First-principles data

hexagonal BaRh3Sn2 [P6/mmm], biaxial ε_∥ = -2%, (11-20) plane | DFT-LDA (remark: doubtful) | DOS near E_F (about ±0.2 eV): 0.340 states/eV per atom
trigonal AgGaSe2 [P3m1] | DFT (PBEsol) | DOS near E_F (about ±0.2 eV): 0.116 states/eV per atom
tetragonal Nb2Co2In [P4/mbm], +1.5% strain applied along the [100] axis | r2SCAN meta-GGA | DOS near E_F (about ±0.2 eV): 0.726 states/eV per atom | E_strain: 1.710 meV per atom | σ_uniaxial (tensile > 0): 2.503 GPa
AgCuSe6 [C2/m], +1% biaxial strain in the (100) plane | vdW-DF2 | DOS near E_F (about ±0.2 eV): 0.351 states/eV per atom
PtAu4 [I4/m], +1.5% biaxial strain in the (100) plane, other dimensions held | DFT (PBEsol) | DOS near E_F (about ±0.2 eV): 0.338 states/eV per atom | E_strain: 8.998 meV per atom | average in-plane normal stress (+ tensile, − compressive): 5.522 GPa
rhombohedral Cu2Ge3S2Se3 [R3m], pressure: 0.5 GPa | HSE06 hybrid DFT | DOS near E_F (about ±0.2 eV): 0.384 states/eV per atom
Mo2AsP [Pmc21] | r²SCAN+SOC | DOS near E_F (about ±0.2 eV): 0.516 states/eV per atom
MoZrW2C4 [P2/m] | HISS | DOS near E_F (about ±0.2 eV): 0.323 states/eV per atom
monoclinic Nb5V [C2/m], (010) facet, slab thickness = 20.4 Å | HSE06 hybrid DFT | DOS near E_F (about ±0.2 eV): 1.124 states/eV per atom
In2O, two-dimensional (2D) nanosheet, 180°-twisted bilayer, In-on-In stacking | DFT-LDA | DOS near E_F (about ±0.2 eV): 0.112 states/eV per atom
tetragonal Lu2FeIn [P4/mmm], at the lattice parameters of Sc2FeIn | DFT (PBEsol) | DOS near E_F (about ±0.2 eV): 0.481 states/eV per atom | ⟨v_F⟩: 4.255 10⁵ m/s
hexagonal ZrCuAl [P-62m] | DFT-LDA | DOS near E_F (about ±0.2 eV): 0.440 states/eV per atom
SrCu3 [R-3m], (11-20) surface, 4.2 Å film | vdW-DF-cx | DOS near E_F (about ±0.2 eV): 0.391 states/eV per atom
hexagonal VCo7 [P-6m2] | PBEsol+SOC (remark: doubtful) | DOS near E_F (about ±0.2 eV): 0.988 states/eV per atom | maximum atom-resolved spin moment: 1.443 Bohr magnetons | magnitude of the largest atomic orbital magnetic moment: 0.064 Bohr magnetons
Zn2CdAl2 [I4/mmm] | DFT (PBEsol) | DOS near E_F (about ±0.2 eV): 0.355 states/eV per atom | ħω_p (directional average): 8.215 eV | in-plane Drude plasma frequency: 8.941 eV | bulk resistivity × MFP, directional mean: 8.482 10⁻¹⁶ Ω m² | bulk resistivity × MFP, basal plane: 7.505 10⁻¹⁶ Ω m² | ρλ figure of merit for c-axis transport: 11.47 10⁻¹⁶ Ω m²
rhombohedral MoV2S6 [R-3], at the lattice parameters of MoSn2S6 | r²SCAN+rVV10 | DOS near E_F (about ±0.2 eV): 0.609 states/eV per atom | spin polarization around the Fermi energy: 98.74 % | maximum atom-resolved spin moment: 1.627 Bohr magnetons